First-principles data

Within DFT-r2SCAN, Er2NiAs2 (#194) is found to have a unit cell volume of 199.3 Å³ and a number of atoms in the cell of 10.
Within DFT-PBE, V2Ta3C5 (#12) is found to have a unit cell volume (Z = 2) of 209.9 Å³ and a volume per atom of 10.49 Å³.
CaRuRhP2 (#119) was studied in SevenNet-l3i5 (machine-learned potential), where its unit cell volume equals 162.0 Å³ and its number of formula units Z equals 2.
Co4Pt3 (#65) was studied in DFT-r2SCAN, where its unit cell volume equals 363.7 Å³ and its number of atoms in the cell equals 28.
Within N12, Y2ZrP3 (I4/mmm) is found to have a unit cell volume (Z = 2) of 237.0 Å³.
Within DFT-r2SCAN, Al5Si5C4N6 (#156) is found to have a unit cell volume (20 atoms) of 205.4 Å³.
RbLuO2 (#194) was studied in DFT-PBEsol, where its unit cell volume equals 127.2 Å³, its number of formula units Z equals 2 and its volume per atom equals 15.91 Å³.
Within DFT-HSE06, BaSeP2O8 (#12) is found to have a unit cell volume (Z = 2) of 335.8 Å³ and a volume per atom of 13.99 Å³.
Within DFT-PBEsol, NaS (C2/m) is found to have a unit cell volume of 167.5 Å³ and a number of atoms in the cell of 8.
KZn4(BO3)3 (#13) was studied in revPBE, where its unit cell volume equals 467.8 Å³ and its number of atoms in the cell equals 34.
Within DFT-r2SCAN, Mg2Pt4Al3 (#64) is found to have a unit cell volume (Z = 4) of 587.9 Å³ and a volume per atom of 16.33 Å³.
BiIn7Sb24S48 (#8) was studied in HSE06+D3, where its unit cell volume (Z = 2) equals 3914 Å³ and its volume per atom equals 24.46 Å³.
Within PET-OMat-S (machine-learned potential), SrAuNiBiSb (P4/nmm) is found to have a unit cell volume of 242.9 Å³ and a number of formula units Z of 2.
Within rigid-ion Morse (force field), ScZn3AlO6 (#160) is found to have a unit cell volume (hexagonal axes) of 363.3 Å³ and a number of formula units Z of 3.
Within DFT (LDA), Sr2YAuO6 (#225) is found to have a unit cell volume (40 atoms) of 541.4 Å³ and a volume per atom of 13.53 Å³.
Within r2SCAN+rVV10, PbVO3(OH) (#2) is found to have a unit cell volume (Z = 2) of 191.7 Å³ and a volume per atom of 13.69 Å³.
Within r2SCAN+rVV10, GeC (#194) is found to have a unit cell volume of 64.87 Å³ and a number of formula units Z of 2.
Within DFT-r2SCAN, Ca3Cu4Ge4 (#71) is found to have a unit cell volume of 418.4 Å³ and a number of atoms in the cell of 22.
Within DFT-r2SCAN, Pt2FeGe (#69) is found to have a unit cell volume of 465.0 Å³ and a number of formula units Z of 8.
CaIrGaSn (C2/m) was studied in DFT-r2SCAN, where its unit cell volume equals 333.6 Å³, its number of atoms in the cell equals 16 and its volume per atom equals 20.85 Å³.
Within DFT-PBE, Ruddlesden-Popper SrSm2Al2O7 is found to have a unit cell volume (Z = 2) of 281.3 Å³.
Cs2ZnPo2 (#2) was studied in DFT-PBEsol, where its unit cell volume (5 atoms) equals 243.7 Å³.
Ba3Pt4In2Ga2 (#164) was studied in DFT-r2SCAN, where its unit cell volume (Z = 1) equals 295.0 Å³.
Within r2SCAN+U, LaCoO3 (#62) is found to have a unit cell volume (20 atoms) of 230.4 Å³ and a volume per atom of 11.52 Å³.
MgB2C2 (#58) was studied in HISS, where its unit cell volume equals 90.82 Å³ and its number of atoms in the cell equals 10.
AgInSnTe3Se (P1) was studied in DFT-PBEsol, where its unit cell volume equals 221.9 Å³ and its number of formula units Z equals 1.
PtAg (#6) was studied in MACE-MPA-0 (machine-learned potential), where its unit cell volume equals 99.04 Å³, its number of atoms in the cell equals 6 and its volume per atom equals 16.51 Å³.
Within PET-MAD-S 1.6 (machine-learned potential), orthorhombic PtSi (#62) is found to have a unit cell volume of 121.3 Å³, a number of formula units Z of 4 and a volume per atom of 15.16 Å³.
Within DFT-r2SCAN, dietzeite (Ca2CrO4(IO3)2·H2O) is found to have a unit cell volume (72 atoms) of 980.6 Å³.
LiNbIrAl (#216) was studied in HSE12, where its unit cell volume (16 atoms) equals 227.1 Å³ and its volume per atom equals 14.20 Å³.
TiTaNi2AlSi3 (#25) was studied in DFT (LDA), where its unit cell volume (Z = 1) equals 103.9 Å³ and its volume per atom equals 12.99 Å³.
SrICl (#62) was studied in r2SCAN+rVV10, where its unit cell volume (Z = 4) equals 425.2 Å³.